First-principles data

DFT (r2SCAN) run on CsIn3 in I-4m2, at 300 K finished: κ_L = 0.54 W m-1 K-1, κ_lat without phonon-isotope scattering = 0.54 W m-1 K-1, lattice thermal conductivity κ_L for 100 nm grains = 0.44 W m-1 K-1, lattice thermal diffusivity = 0.48 mm²/s, constant-volume heat capacity = 1.14 MJ/(m³ K), anharmonic phonon linewidth as a percentage of phonon frequency (weighted by heat capacity) = 4.3
DFT (r2SCAN) run on Fe₅Co₆Si₄ in P4̄m2, #115 finished: modulus of rigidity = 111 GPa, elastic modulus = 286 GPa
DFT (r2SCAN) run on Ba₂Mg₄In₃Sn in P4̄m2, #115 finished: plasma frequency = 4.08 eV, r.m.s. Fermi speed = 6.18 ×10⁵ m/s, product of resistivity and mean free path = 19.4 ×10⁻¹⁶ Ω m², ħω_p,min = 2.77 eV, largest intraband plasma frequency = 4.59 eV, ρλ along the most favorable axis = 15.5 ×10⁻¹⁶ Ω m²
DFT (r2SCAN) run on La₂ON in R3̄m, #166 finished: ε″ (interband, 0.5 eV) = 0.95, ε″ (interband, 0.75 eV) = 1.0, ε″ (interband, 1 eV) = 0.63, ε″ (interband, 1.25 eV) = 0.34, ε″ (interband, 1.5 eV) = 0.18, ε″ (interband, 2 eV) = 0.06
r2SCAN with HSE06 band edges run on LaIr₅/ZnO(0001) Schottky contact (remark: this method failed its lab check) finished: Schottky barrier Φ_n = -0.27 eV, Schottky barrier Φ_p = 2.77 eV
DFT (r2SCAN) run on NiSi2 on ZnS(110) finished: interfacial energy per unit area (γ_int) = 1.16 J m-2
DFT (r2SCAN) run on SrSnN₂ (101̄4) in R3̄m, #166 finished: surface formation energy = 0.67 J m-2
r2SCAN+U run on PbFe(SeO₄)₂ in C2/m, #12 finished: m_e* = 0.62 m_0
DFT (r2SCAN) run on Ca₄Pt₃Au in P4/mmm, #123 finished: D(E_F) = 0.21 per eV per atom
r2SCAN+U run on Ag2NiF8 in P21/c finished: E above hull = 0.0 meV atom⁻¹, mass per unit volume = 4.89 g cm⁻³
DFT (PBEsol) run on cadmium germanium nitride (CdGeN₂), (010) surface slab, about 14 Å thick (on the ordered crystal's own axes), with Zn for the outermost Cd finished: mean NN distance = 1.915 Å, thickness d from the bottommost to the topmost atom = 12.39 Å, minimum distance d_min from a substitution site to any atom in the rest of the slab = 1.909 Å
hybrid DFT (HSE06) run on ordered Mg₀.₅Cd₀.₅O in R3̄m, #166, cadmium-site indium (InCd) finished: (+/0) thermodynamic transition level above the valence band edge = 2.92 eV, (+/0) thermodynamic transition level below the conduction band edge = 0.02 eV
PBEsol+DMFT run on In7Te10 in R32, Ti substituting for In (site 1 of 3), 1 in 14 finished: largest paramagnetic-state d-shell local moment at long times = 1.072 Bohr magnetons, maximum instantaneous local moment of a d shell = 1.667 Bohr magnetons
r2SCAN+rVV10 run on hexagonal CdS(112̄0)/BiCuS₂(001) stack finished: ideal work of separation = 0.35 J m-2, d_min (film–substrate) = 2.35 Å, dipole-induced potential shift at the interface = -0.10 eV
r2SCAN+U run on KMnO₂ in P2₁/m, #11 finished: modulus of rigidity = 28.0 GPa, elastic modulus = 73.5 GPa, Poisson's ratio = 0.31, mass per unit volume = 3.53 g cm⁻³, bulk modulus = 59.5 GPa, A^U = 3.3
HSE06+D3 run on CoCrF₇ in C2/m, #12 finished: calculated smallest valence-to-conduction band separation at the same k-point = 3.02 eV, mass per unit volume = 3.58 g cm⁻³, energy relative to competing phases = 34 meV atom⁻¹